Calculated properties

trigonal AlAs₃GaIn (space group P3m1, #156) / LDA / conventional cell volume 143.9 Å³ / number of formula units Z 1
rhombohedral Hf₂O₈TiZr (space group R3m, #160) / PET-OMAD-S (machine-learned potential) / cell volume V (hexagonal axes) 370.0 Å³ / number of formula units Z 3 / volume per atom 10.28 Å³
tetragonal Cl₆CuMnRb₂ (space group I4/mmm, #139) / PBE / unit cell volume 531.2 Å³ / number of atoms in the cell 20
monoclinic In₈Sn₃ (space group C2/m, #12) / PET-OMAD-S (machine-learned potential) / unit cell volume 569.4 Å³ / number of formula units Z 2